Calculated properties

[r2SCAN with HSE06 band edges] Li₃AlN₂ [Ia3̄, cubic], H in an interstitial position (Hᵢ), in the growth environment that most promotes this defect (remark: further charges may be stable): formation energy at the VBM for charge state +1 = -0.63 eV, formation energy at the VBM for charge state -1 = 5.07 eV
[HSE06+SOC] SrCa₂Te₃ [Immm, orthorhombic], hole-type charge carriers: maximum PF/τ at 300 K = 5.3 ×10¹⁰ W/(m K² s), maximum PF/τ at 600 K = 14 ×10¹⁰ W/(m K² s), maximum PF/τ at 900 K = 23 ×10¹⁰ W/(m K² s)
[r2SCAN+U] SrInUBr6 [P-31c]: nearest-neighbour bond length d(U–Br) = 2.93 angstrom, nearest-neighbour bond length d(Sr–Br) = 3.05 angstrom, nearest-neighbour bond length d(In–Br) = 3.33 angstrom
[r2SCAN+SOC] Sr5As2P6 [C2/m], electrons: Seebeck coefficient α for a doping density of 1e+18/cm³ at 600 K = -636 μV/K, Seebeck coefficient α for a doping density of 1e+19/cm³ at 600 K = -440 μV/K, Seebeck coefficient α for a doping density of 1e+20/cm³ at 600 K = -256 μV/K, Seebeck coefficient α for a doping density of 1e+21/cm³ at 600 K = -90 μV/K